[PBE] La₃Cu₃Bi₄ (I4̄3d, #220): cell volume V (40 atoms) = 1037 Å³, volume per atom = 25.93 Å³
[PBEsol] sulvanite Cu₃NbS₄ (P4̄3m, #215): cell volume V = 159.7 Å³, number of atoms in the cell = 8, volume per atom = 19.97 Å³
[r²SCAN] Li2PdSn (F-43m): cell volume (16 atoms) = 254.2 Å³
[AM05] YGaN₂ (P4̄m2, #115): unit-cell volume = 58.01 Å³, number of atoms in the cell = 4
[r²SCAN] Li2GeIrO6 (P2221): unit cell volume (20 atoms) = 196.6 Å³
[PET-OMat-S (machine-learned potential)] Y₄As₃Bi (Cmmm, #65): unit cell volume (16 atoms) = 423.1 Å³
[MACE-MPA-0 (machine-learned potential)] BaAu₂AgZn₂ (P3̄m1, #164): unit cell volume = 137.6 Å³, number of formula units Z = 1, volume per atom = 22.94 Å³
[r²SCAN] Ca₂Pd₃Ge (R3̄m, #166): volume of the conventional unit cell (hexagonal axes) = 336.2 Å³, number of atoms in the cell = 18